According to r²SCAN, lanthanum zirconate (Fd-3m) has a volume of the unit cell of 1265 Å³, a number of atoms in the cell of 88 and a volume per atom of 14.37 Å³.
According to PBE, Cu2TlSe2 (I4/mmm) has a cell volume (Z = 2) of 218.8 Å³.
At the PBEsol level, Ni2MnSc2 (Immm) (remark: not the ground state) shows a volume of the unit cell (Z = 2) of 153.0 Å³ and a volume per atom of 15.30 Å³.
At the PBEsol level, Al2Zr5C3 (R-3m) shows a unit cell volume (hexagonal axes, 30 atoms) of 485.5 Å³.